crystal  space group  case  functional  remark  result
Al₅Pd₇Mn₆  #189  -  DFT-r2SCAN  -  net spin moment 0.00 Bohr magnetons per atom
Ag2MgGeTe4  I-42m  (110) surface, ending in MgGeTe2 over Te, from the bulk band edges  DFT-HSE06  -  surface electron affinity (EA) 4.47 eV
Cd₃Mg₂Se₅  #166  -  OFR2  -  calculated minimum direct band gap 0.628 eV
La6RuZn5  Immm  99Ru Mössbauer spectrum  DFT-r2SCAN  -  δ_IS (Ru, rel. to Ru metal) 0.09 mm/s; quadrupole coupling eQV_zz at the Ru site 0.29 mm/s; V_zz at the Ru nucleus 3.72 ×10²¹ V/m²; EFG asymmetry (Ru) 0.56
Tl(0001) on TaC(001) (rock salt structure)  -  -  r2SCAN+rVV10  -  interfacial cleavage energy 0.96 J m-2; metal–substrate work of adhesion W_a (not exceeding 2σ_metal) 0.94 J m-2; contact angle 0 °; interfacial separation 2.79 angstrom
TcMg₂N₃  #2  -  DFT-r2SCAN  -  mean Bader basin volume V_Bader of Mg 4.9 Å3; mean Bader basin volume V_Bader of Tc 11.8 Å3; mean Bader basin volume V_Bader of N 16.0 Å3
BiCu₅La₁₂  #71  -  DFT-r2SCAN  -  mean Bader basin volume V_Bader of La 30.5 Å3; mean Bader basin volume V_Bader of Cu 25.9 Å3; mean Bader basin volume V_Bader of Bi 47.6 Å3
Na3PaNp2S6  C2/m  -  DFT-r2SCAN  -  3p orbital population per S atom (occupied states) 4.7; band center ε_3p − E_F of occupied S states -4.24 eV
ZnCuPdMg  #216  -  DFT-r2SCAN  -  unscreened Drude plasma energy 8.65 eV; lowest plasmon excitation energy 12.75 eV; Q_LSP (−ε′/ε″) at 633 nm 7.8; fraction of incident sunlight absorbed by an opaque specimen 17 %; fraction of daylight transmitted by a 10-nm-thick film 64 %; interband ε_2 averaged over 800–2500 nm 6.0
Al₂Zn₃Ca₃  #62  -  DFT-r2SCAN  -  ΔH_f -0.29 eV atom⁻¹
TaRuSb  F-43m  N on Sb's site  r2SCAN with HSE06 band edges  further charges may be stable  charge-state transition level (+4/+1) referenced to the VBM 0.21 eV; charge-state transition level (+4/+1) under the CBM 1.08 eV; charge-state transition level (+1/0) referenced to the VBM 0.29 eV; charge-state transition level (+1/0) under the CBM 1.00 eV; charge-state transition level (0/-1) referenced to the VBM 0.32 eV; charge-state transition level (0/-1) under the CBM 0.98 eV
RbKTl2Te2  P-3m1  -  r2SCAN+rVV10  -  6p orbital population per Tl atom (occupied states) 1.3; 5s orbital population per Te atom (occupied states) 1.8; VBM-referenced center of mass of the occupied Te 5s partial DOS -10.30 eV; 5p orbital population per Te atom (occupied states) 4.7; VBM-referenced center of mass of the occupied Te 5p partial DOS -1.69 eV